Simulation summary

Within PBEsol+DMFT, MnAlSi(001) (P4/nmm, No. 129) (17.1 Å thick film) is found to have an electronic specific-heat coefficient γ of 31.86 mJ/(mol K²).

RbCON4H (P-1) was studied in DFT-r2SCAN, where its phonon contribution to the entropy (T = 50 K) equals 27.2 J/(mol K), its phonon contribution to the entropy (T = 100 K) equals 64.0 J/(mol K), its phonon contribution to the entropy (T = 200 K) equals 115.2 J/(mol K), its phonon contribution to the entropy (T = 298 K) equals 152.8 J/(mol K), its phonon contribution to the entropy (T = 600 K) equals 240.0 J/(mol K) and its phonon contribution to the entropy (T = 1000 K) equals 322.4 J/(mol K).

V₄AuC₂As (P-6m2, No. 187) was studied in DFT-r2SCAN, where its E above hull equals 52 meV per atom, its cohesive energy equals 5.54 eV/atom, its D(EF) equals 0.67 per eV per atom, its unrenormalized Sommerfeld coefficient γ0 equals 12.64 mJ/(mol K²), its density ρ equals 8.56 g cm⁻³ and its SOC-corrected formation energy equals -0.521 eV/atom.

Within r2SCAN+rVV10, harmonic, at constant volume, LaPb₂Bi₂ (Cmcm, No. 63) is found to have a harmonic heat capacity CV at 298 K (r2SCAN) of 123.5 J/(mol K).